Computed values

Calculations on Rh3V2O10 (space group P21/c) with PBEsol+DMFT at 600 K, paramagnetic yield a mass enhancement by DMFT of 1.19, an electronic heat capacity coefficient γ by DMFT, per formula unit of 43.1 mJ/(mol K²), a largest instantaneous local moment along one axis by DMFT of 1.46 μB, a paramagnet's largest lasting local moment along one axis by DMFT of 0.20 μB and a paramagnet's gap by DMFT of 0.0 eV. Calculations on holes in cubic ZnSe (zinc selenide) (space group No. 225) with r2SCAN with spin–orbit coupling (remark: The undoped crystal's own electrons and holes change the coefficient by 10 μV/K or more up to 10²¹ per cm³ at 300 K, up to 10²¹ at 600 K and up to 10²¹ at 900 K, and the second set's often at heavier doping and lower temperature too. Those values hang on the overlap, and on giving electrons and holes the same relaxation time. r2SCAN can close a real gap. HSE06 gives these bands no gap) yield a Seebeck coefficient at 600 K (doping 1e+18 per cm³) of 48 μV/K, a Seebeck coefficient at 600 K (doping 1e+19 per cm³) of 49 μV/K, a Seebeck coefficient at 600 K (doping 1e+20 per cm³) of 52 μV/K and a Seebeck coefficient at 600 K (doping 1e+21 per cm³) of 68 μV/K. Calculations on antiperovskite Sr3SnO (space group Pm-3m) with AM05 yield a lowest optical phonon at the zone centre (negative if imaginary) of 84.11 cm⁻¹. With r2SCAN meta-GGA, we obtain for rhombohedral Co2Ni5Ga4Sb4 (space group No. 166) a formation energy of -0.24 eV/atom. Calculations on Sc3C2F (space group Immm) with r2SCAN meta-GGA yield a shear modulus of 108 GPa, a Young's modulus of 255 GPa, a Poisson ratio of 0.18, a density of 3.84 g/cm³, a hydrostatic bulk modulus of 134 GPa and a universal anisotropy index of 0.11. Calculations on orthorhombic MoPdPt (space group No. 62) with r2SCAN meta-GGA yield an absorption of a small sphere in water (400 to 700 nm) of 7.4 μm²/μm³ and an absorption of a small sphere in water (700 to 1350 nm) of 3.3 μm²/μm³. With r2SCAN meta-GGA, we obtain for Y2RhAu3Ga4 (space group P-4m2) a field gradient Vzz (Y) of 3.25 ×10²¹ V/m², a field gradient's asymmetry (Y) of 0.32, a field gradient Vzz (Rh) of -3.80 ×10²¹ V/m² and a field gradient's asymmetry (Rh) of 0.00. With r2SCAN+rVV10, we obtain for monoclinic K3CrPu2Se6 (space group No. 12) an energy above hull of 49 meV/atom, a cohesive energy of 4.06 eV/atom and a density of 5.62 g/cm³. Calculations on tetragonal V2FeB2 (space group No. 127) with r2SCAN meta-GGA yield a density of 6.36 g/cm³, an energy above competing phases of 48 meV/atom, a cohesive energy of 5.95 eV/atom and a states at Fermi level of 0.40 per eV per atom. With r2SCAN meta-GGA, we obtain for tetragonal ScPd5Al (space group No. 123) a volume of 15.9 Å³/atom. With HSE06 hybrid DFT, we obtain for PrBi2O4Br (space group P4/mmm) (remark: 4f levels left out) a calculated band gap of 2.14 eV. With r2SCAN+rVV10, we obtain for P63cm YInO3(11-20) on F-43m SiGe(110) a work of separation of 1.49 J/m², a shortest distance across of 1.64 Å and an interface dipole of -0.758 eV. Calculations on triclinic Na2Ni2NpSe4 (space group No. 2) with r2SCAN shifted to the HSE06 gap yield a refractive index at long wavelengths of 2.93, an electronic permittivity of 8.59, a refractive index at 589 nm of 2.37, a birefringence at long wavelengths of 0.776, a birefringence at 589 nm of 0.460 and an onset of direct absorption at 1 per μm of 1.54 eV. Calculations on Pt5Au4 (space group I4/mmm) with r2SCAN meta-GGA yield a volume of 16.2 Å³/atom. Calculations on monoclinic Pd6SbAs2 (space group No. 12) with r2SCAN meta-GGA yield a formation energy of -0.30 eV/atom. Calculations on rhombohedral Ba7Pt(BO3)6 (space group No. 148) (at 600 K) with r2SCAN meta-GGA yield a lattice thermal conductivity of 0.94 W/(m K), an isotopically pure lattice thermal conductivity of 0.94 W/(m K), a lattice thermal conductivity in 100 nm grains of 0.86 W/(m K), a lattice thermal diffusivity of 0.38 mm²/s, an isochoric heat capacity of 2.46 MJ/(m³ K) and a heat capacity weighted anharmonic linewidth percent of frequency of 5.9. With r2SCAN+rVV10, we obtain for triclinic Sr2InSe4 (space group No. 2) a calculated band gap of 1.19 eV. With HSE06 hybrid DFT, we obtain for elpasolite Na2LiAlH6 a volume of 9.7 Å³/atom. With DFT (PBEsol), we obtain for Na2MgSiS4 (space group I-42m) a formation energy of -1.12 eV/atom. Calculations on Pt at an interstitial site in 3C-silicon carbide with HSE06 hybrid DFT (remark: further charges may be stable) yield an emission width at 300 K (hole capture at charge 0) of 0.38 eV. With r2SCAN with HSE06 band edges, we obtain for Sr on InP(001) (remark: this method failed a lab check: a barrier's change between two contacts on one III–V crystal; this method failed a lab check: a barrier's change between two nitrides or other such compounds on Si or Ge) an electron barrier of 0.0148 eV and a hole barrier of 1.32 eV. Calculations on Sr4IrZn3 (space group Pmm2) with r2SCAN meta-GGA yield a mean Bader basin volume (Sr) of 23.5 Å³, a mean Bader basin volume (Ir) of 39.5 Å³ and a mean Bader basin volume (Zn) of 34.2 Å³. With r2SCAN meta-GGA, we obtain for orthorhombic ScRh6Al5 (space group No. 65) a shear modulus of 103 GPa, a Young's modulus of 265 GPa, a Poisson ratio of 0.28, a density of 8.04 g/cm³, a hydrostatic bulk modulus of 202 GPa and a universal anisotropy index of 0.03. With r2SCAN+rVV10 with HSE06 band edges, we obtain for a film of SiO2(100) (P41212) on MgNb2O6(010) (Pbcn) a valence offset (film less substrate) of 0.125 eV and a conduction offset (film less substrate) of 2.50 eV.